DFT results

compound	space group	system	functional	remark	defect formation energy E^f for a mid-gap Fermi level [eV]
SnPO3F	P21/c	interstitial O, in the growth that favours it most	r2SCAN+rVV10 with HSE06 band edges	further charges may be stable	1.34
Cu2P7	C2/m	N on P's site, site 8j at 0.12 0.34 0.17, in the growth that favours it most	r2SCAN with HSE06 band edges	-	1.54
Cu2ZrTe3	C2/m	Nb on Zr's site, in the growth that favours it most	r2SCAN+rVV10 with HSE06 band edges	-	0.67
Mg8B5N10I	Imma	H(i) defect, growth conditions giving the lowest defect formation energy	r2SCAN with HSE06 band edges	-	1.06
ordered In0.5Al0.5P	P-4m2	P(Al) defect, growth conditions giving the lowest defect formation energy	r2SCAN with HSE06 band edges	-	1.93
wurtz-stannite Ag2CdGeS4	-	F(S) defect, Wyckoff position 2a at (0, 0.38, 0.87), chemical potentials most favourable to the defect	r2SCAN with HSE06 band edges	-	0.86
SrLuCuS3	Cmcm	N on S's site, site 4c at 0 0.93 0.25, in the growth that favours it most	r2SCAN with HSE06 band edges	further charges may be stable	2.45
zinc tin selenide Zn2SnSe4	I-4	Se(i) defect, growth conditions giving the lowest defect formation energy	r2SCAN+rVV10 with HSE06 band edges	-	1.97
CaAlSiO4F	C2/c	Cl(O) defect, 8f site at (0.2, 0.43, 0.91), most favorable growth conditions for the defect	r2SCAN with HSE06 band edges	-	2.17
Zn3(AsO4)2 (zinc arsenate)	P21/c	Al(Zn) defect, Wyckoff position 2a at (0, 0, 0), chemical potentials most favourable to the defect	r2SCAN with HSE06 band edges	further charges may be stable	-0.08
zinc-blende ZnTe	-	S(Te) defect, growth conditions giving the lowest defect formation energy	r2SCAN+rVV10 with HSE06 band edges	-	0.42
parawollastonite (calcium metasilicate)	-	Si(i) defect, growth conditions giving the lowest defect formation energy	r2SCAN with HSE06 band edges	-	2.57
Ruddlesden-Popper SrLa2Al2O7	-	Si(Al) defect, growth conditions giving the lowest defect formation energy	r2SCAN with HSE06 band edges	further charges may be stable	0.13
ordered In0.25Al0.75Sb	P-43m	Sb(In) defect, growth conditions giving the lowest defect formation energy	r2SCAN+rVV10 with HSE06 band edges	further charges may be stable	1.47
Pr2O2Te	I4/mmm	Pr vacancy, in the growth that favours it most	r2SCAN with HSE06 band edges	further charges may be stable	1.48
MgCdTeSe	R3m	Cd(Mg) defect, growth conditions giving the lowest defect formation energy	r2SCAN+rVV10 with HSE06 band edges	Its formation energy is below zero at every Fermi level, so either the crystal takes up this defect in bulk, or a competing phase that would limit it isn't listed	-0.20